Computed values

Within r²SCAN with independent particles and HSE06's gap, Ca2Hf5O12 (calcium hafnium oxide) (P-1) is found to have an Abbe number (νd) of 48.2, a variation of the optical absorption onset with polarisation of 0.15 eV, an IPA optical dielectric constant of 3.92 and an abs. coeff. (589 nm) of 0.00 per μm.